Simulation summary

We ran r2SCAN+DMFT at 600 K with a fixed double counting on Li15PdTe8 in F-43m (double counting: fixed, bands: r2scan, kelvin: 600) and found that its minimum of the magnetic-ion character at the VBM and at the CBM (DMFT, 0 if gapless or if the gap is set by a wide band) is 0.00 %.